Sr<sub>2</sub>GdOsO<sub>6</sub> (space group C2/m)
functional: r²SCAN
total magnetic moment: 0.00 μB per formula unit

CoPt<sub>12</sub>Ga<sub>3</sub> (space group P4/mmm)
functional: r²SCAN
magnetic moment: 3.61 μB/formula unit

Ti<sub>2</sub>Se<sub>5</sub> (space group C2/m)
functional: r2SCAN+rVV10
magnetic moment: 0.00 μB/formula unit

Ga2Sn2O3 (space group P21/m)
functional: r2SCAN+rVV10
net moment m per formula unit: 0.00 μ_B

NaAlSnS<sub>4</sub> (space group I-4)
functional: LDA
net magnetic moment: 0.00 μB per formula unit

chromium mononitride (CrN) (space group P6<sub>3</sub>/mmc)
functional: r²SCAN
net magnetic moment: 0.00 μB/formula unit

BaSrHfZrO6 (space group F-43m)
functional: r²SCAN
magnetic moment: 0.00 μB/formula unit

TlGaGeSiO<sub>6</sub> (space group I4<sub>1</sub>/a)
functional: r²SCAN
magnetic moment per formula unit: 0.00 μB

CoAl<sub>2</sub>Si (space group C2/m)
functional: r²SCAN
total spin moment: 0.00 μB per formula unit

Ca2ZrTiO6 (space group R3)
functional: r2SCANh
net moment per formula unit: 0.00 μB

CuCdPt<sub>2</sub>O<sub>6</sub> (space group Cmmm)
functional: r2SCAN+rVV10
magnetic moment per formula unit: 0.00 μB

La4AsTe7 (space group P-4m2)
functional: r2SCAN+rVV10
net moment m per formula unit: 0.00 μ_B

RbFeSnO4 (space group P31c)
functional: PBE+U
net moment m per formula unit: 0.00 μ_B

Zr<sub>2</sub>SiS<sub>2</sub> (space group P4/nmm)
functional: r²SCAN
magnetic moment: 0.00 μB/formula unit

CoPdNi<sub>3</sub> (space group R3m)
functional: PBEsol
remark: another spin order may be lower
total spin moment per formula unit: 3.92 μB

sodium cyanamide (Na<sub>2</sub>CN<sub>2</sub>) (space group C2/m)
functional: r²SCAN
net magnetic moment: 0.00 μB per formula unit